Simulation summary

compound	symmetry	method	result
Hf4VZn3	P4/mmm, No. 123	r²SCAN with spin–orbit coupling	local orbital moment on V for spin quantisation along the c axis -0.134 μ_B
CrFeSb	F-43m	r²SCAN with spin–orbit coupling	orbital moment of Cr for a-axis magnetisation -0.007 μ_B; orbital moment of Fe for a-axis magnetisation 0.065 μ_B
NbCoAuZn	P4mm	r²SCAN with spin–orbit coupling	local orbital moment on Co for spin quantisation along the c axis 0.058 μ_B; orbital moment of Co for a-axis magnetisation 0.060 μ_B
Pb3VCl8	C222, No. 21	r²SCAN with spin–orbit coupling	μ_orb of V (spins ∥ b) -0.034 μ_B; local orbital moment on V for spin quantisation along the c axis -0.034 μ_B
Th3Co3Sb4	I-43d, No. 220	r²SCAN with spin–orbit coupling	orbital moment of Th for a-axis magnetisation -0.014 μ_B; orbital moment of Co for a-axis magnetisation 0.090 μ_B
Sc5HfCo6	Cmmm, No. 65	r²SCAN with spin–orbit coupling	μ_orb of Hf (spins ∥ b) -0.015 μ_B
La6FeAs2	P-62m, No. 189	r²SCAN with spin–orbit coupling	local orbital moment on Fe for spin quantisation along the c axis 0.049 μ_B
CuMg5O6	C2/m, No. 12	r²SCAN with spin–orbit coupling	μ_orb of Cu (spins ∥ b) 0.029 μ_B; Cu orbital moment for magnetization along [0.99 0 1] 0.029 μ_B
ZrCrGe	Pnma, No. 62	r²SCAN with spin–orbit coupling	orbital moment of Zr for a-axis magnetisation -0.005 μ_B
Sr3Ta2VO9	P-3m1	r²SCAN with spin–orbit coupling	orbital moment of Ta for a-axis magnetisation -0.003 μ_B; orbital moment of V for a-axis magnetisation -0.033 μ_B
NbCo	Pnma	r²SCAN with spin–orbit coupling	μ_orb of Co (spins ∥ b) 0.049 μ_B; orbital moment of Nb for a-axis magnetisation -0.002 μ_B; orbital moment of Co for a-axis magnetisation 0.041 μ_B
Co5Ni4	I4/mmm	r²SCAN with spin–orbit coupling	local orbital moment on Ni for spin quantisation along the c axis 0.041 μ_B; orbital moment of Ni for a-axis magnetisation 0.041 μ_B
MnFeCoGa	Pmmm, No. 47	r²SCAN with spin–orbit coupling	local orbital moment on Co for spin quantisation along the c axis 0.065 μ_B; orbital moment of Co for a-axis magnetisation 0.061 μ_B